Simulation summary

We ran LDA+U, by the generalised Bloch theorem on In$_{2}$O$_{8}$RuSb (space group P2/c) and found that its E(lowest collinear) − E(spin spiral) via the generalized Bloch theorem is 1.3 meV per magnetic atom and its spin-spiral period from the generalized Bloch theorem is 11 Å.